{"formula": "monoclinic MnNi6Rh2", "sg": "C2/m", "xc": "r2SCAN+SOC", "spin magnetisation [T]": 1.06}
{"formula": "hexagonal Y3Co11B4", "sg": "P6/mmm", "xc": "r2SCAN+SOC", "spin magnetisation [T]": 0.58, "expt.": "saturation moment per atom 0.261 μB"}
{"formula": "triclinic Ca2Cr3O8", "sg": "P-1", "xc": "r2SCAN+SOC", "spin magnetisation [T]": 0.46}
{"formula": "orthorhombic ScNiRhAu", "sg": "Pmmm", "xc": "r2SCAN+SOC", "spin magnetisation [T]": 0.11}
{"formula": "cubic NbCo4Ir", "sg": "F-43m", "xc": "r2SCAN+SOC", "spin magnetisation [T]": 1.18}
{"formula": "tetragonal Ni2Rh4Sn2B", "sg": "I4/mmm", "xc": "r2SCAN+SOC", "spin magnetisation [T]": 0.09}
{"formula": "C2H7GdO8S", "sg": "P-1", "xc": "r2SCAN+SOC", "spin magnetisation [T]": 0.47}
{"formula": "orthorhombic Mg2Co5B4", "sg": "Fmmm", "xc": "r2SCAN+SOC", "spin magnetisation [T]": 0.09}
{"formula": "monoclinic Fe8Ni2Ge", "sg": "C2/m", "xc": "r2SCAN+SOC", "spin magnetisation [T]": 2.08}
{"formula": "Ba2ZrVS6", "sg": "Fm-3m", "xc": "r2SCAN+SOC", "spin magnetisation [T]": 0.05}
{"formula": "Ti6WFe5", "sg": "Immm", "xc": "r2SCAN+SOC", "spin magnetisation [T]": 0.22}
{"formula": "tetragonal Ni5Ir", "sg": "P4/mmm", "xc": "r2SCAN+SOC", "spin magnetisation [T]": 0.73}
{"formula": "trigonal CsMgMoCl6", "sg": "P312", "xc": "r2SCAN+SOC", "spin magnetisation [T]": 0.13}
{"formula": "MnCoAl2", "sg": "P4/mmm", "xc": "r2SCAN+SOC", "spin magnetisation [T]": 0.47}
{"formula": "tetragonal FePdSi", "sg": "P4/nmm", "xc": "r2SCAN+SOC", "spin magnetisation [T]": 0.58}